First-principles data

DFT (r2SCAN) gives Cu2SiSe3 (space group #44) a conventional cell volume of 248.6 Å³, a number of atoms in the cell of 12 and a volume per atom of 20.71 Å³. DFT (r2SCAN) gives ScTi9N9 (space group #2) a conventional cell volume (19 atoms) of 192.5 Å³. PBE+D3(BJ) predicts that TaWSe4 (space group Pmmn) has a conventional cell volume (Z = 2) of 246.6 Å³. DFT-PBE predicts that zinc-blende CdS has a conventional cell volume of 208.8 Å³, a number of formula units Z of 4 and a volume per atom of 26.09 Å³. rev-vdW-DF2 gives VSnPtSe6 (space group #156) a conventional cell volume (9 atoms) of 202.7 Å³ and a volume per atom of 22.52 Å³. DFT-PBEsol predicts that TiTaC2 (space group #123) has a conventional cell volume (4 atoms) of 41.93 Å³. PET-OMat-S (machine-learned potential) gives MgCd5S6 (space group #156) a conventional cell volume of 307.9 Å³, a number of formula units Z of 1 and a volume per atom of 25.66 Å³. MACE-MPA-0 (machine-learned potential) predicts that Ti5Al4 (space group I4/mmm) has a conventional cell volume of 293.7 Å³ and a number of atoms in the cell of 18.